## AlAuPt2 [#123]
r2SCAN results
states at the Fermi level: 0.13 per eV per atom

## Ga2Rh3V [#123]
r2SCAN results
states at the Fermi level: 0.36 per eV per atom

## In3NiBa [#107]
r2SCAN results
states at the Fermi level: 0.60 per eV per atom

## AuTi3O [#221]
r2SCAN results
states at the Fermi level: 0.65 per eV per atom

## NiTiSc [#62]
r2SCAN results
states at the Fermi level: 0.63 per eV per atom

## TiW2 [Fmmm]
r2SCAN results
states at the Fermi level: 0.84 per eV per atom

## Zn7NiSr2 [#115]
r2SCAN results
states at the Fermi level: 0.53 per eV per atom

## ScZrCo2 [P4/mmm]
r2SCAN results
states at the Fermi level: 0.41 per eV per atom

## HfVAl [Cmcm]
r2SCAN results
states at the Fermi level: 0.55 per eV per atom

## Pd2Ca3As3 [#63]
r2SCAN results
states at the Fermi level: 0.29 per eV per atom

## Y4Ni2Ru [C2/m]
r2SCAN results
states at the Fermi level: 0.69 per eV per atom

## MnCr4V5 [#123]
r2SCAN results
states at the Fermi level: 0.81 per eV per atom

## MnCoSe4 [#10]
r²SCAN+rVV10 results
states at the Fermi level: 0.42 per eV per atom

## SnRu3Nb2 [#65]
r2SCAN results
states at the Fermi level: 0.87 per eV per atom

## Ta3O2 [Aem2]
r2SCAN results
states at the Fermi level: 0.049 per eV per atom

## Rh2CoSb [I4/mmm]
r2SCAN results
states at the Fermi level: 0.30 per eV per atom

## Sn4Pt3RhBa2 [#115]
r2SCAN results
states at the Fermi level: 0.54 per eV per atom

## InVTi2 [#123]
r2SCAN results
states at the Fermi level: 0.67 per eV per atom

## Pt6Cu2B [Fm-3m]
r2SCAN results
states at the Fermi level: 0.78 per eV per atom

## Mn2Zr2C3 [#12]
r2SCAN results
states at the Fermi level: 0.095 per eV per atom

## ZnAuCaBa [#38]
r2SCAN results
states at the Fermi level: 0.67 per eV per atom

## CaSc2Ni3 [P4/mmm]
r2SCAN results
states at the Fermi level: 0.63 per eV per atom

## Al12HfMg16 [#160]
r2SCAN results
states at the Fermi level: 0.37 per eV per atom

## Ba5RhAg2 [C2/c]
r2SCAN results
states at the Fermi level: 0.74 per eV per atom

## RuNb6Ti2 [#12]
r2SCAN results
states at the Fermi level: 1.12 per eV per atom

## Pd4Mg3As [#166]
r2SCAN results
states at the Fermi level: 0.28 per eV per atom

## Zn2AuCu6 [#12]
r2SCAN results
states at the Fermi level: 0.27 per eV per atom

## Ir5RuFe4 [#123]
r2SCAN results
states at the Fermi level: 0.60 per eV per atom

## Ga8Cu4La [#139]
r2SCAN results
states at the Fermi level: 0.31 per eV per atom

## Ba2Pd3InSn4 [P-4m2]
r2SCAN results
states at the Fermi level: 0.42 per eV per atom

## Co5Ta [#65]
r2SCAN results
states at the Fermi level: 0.58 per eV per atom

## Al4InNi5 [#123]
r2SCAN results
states at the Fermi level: 0.42 per eV per atom